Simulation summary

Ni6GeSi (P4/mmm, No. 123) / r²SCAN / energy above the convex hull: 45 meV atom⁻¹ / atomisation energy per atom: 4.85 eV per atom / electronic density of states at the Fermi level N(EF): 0.53 per eV per atom / unenhanced Sommerfeld coefficient γ: 10.00 mJ/(mol K²) / ρ: 8.75 g/cm3
LaPd2In2 intermetallic (I4/mmm, No. 139) / r²SCAN / energy above the convex hull: 76 meV atom⁻¹ / atomisation energy per atom: 4.11 eV per atom / electronic density of states at the Fermi level N(EF): 0.67 per eV per atom / unenhanced Sommerfeld coefficient γ: 7.90 mJ/(mol K²) / ρ: 8.48 g/cm3
Fe2NiPt6 (Fmmm) / r²SCAN / energy above the convex hull: 1 meV atom⁻¹ / atomisation energy per atom: 5.63 eV per atom / electronic density of states at the Fermi level N(EF): 0.43 per eV per atom / unenhanced Sommerfeld coefficient γ: 9.09 mJ/(mol K²) / ρ: 17.4 g/cm3 / SOC-corrected formation energy: -0.266 eV per atom
Ag6Au5Ga intermetallic (C2/m, No. 12) / r²SCAN / energy above the convex hull: 43 meV atom⁻¹ / atomisation energy per atom: 3.15 eV per atom / electronic density of states at the Fermi level N(EF): 0.27 per eV per atom / unenhanced Sommerfeld coefficient γ: 7.6 mJ/(mol K²) / ρ: 13.66 g/cm3 / SOC-corrected formation energy: -0.053 eV per atom